Calculated properties

Q: What does DFT-r2SCAN give for the (1 1 1) face of Heusler Co2FeGe (outermost layer Co, subsurface Fe)?
A: The work function is 4.25 eV.